Simulation summary

- La₂InGa₃Al₄ (Amm2): DFT-PBEsol softest optical mode frequency at q = 0 (negative if unstable) 71.19 cm-1
- D019 Fe₃Ga (P6₃/mmc), ε_[0001] = -0.8%, uniaxial: PET-OMat-S (machine-learned potential) softest optical mode frequency at q = 0 (negative if unstable) 129.6 cm-1
- 4H-Ag (P6₃/mmc), -2% biaxial strain parallel to (0001): optB88-vdW softest optical mode frequency at q = 0 (negative if unstable) 36.08 cm-1
- Ca₂LiPt₄Ge₃ (P4̄m2): DFT-PBEsol softest optical mode frequency at q = 0 (negative if unstable) 45.66 cm-1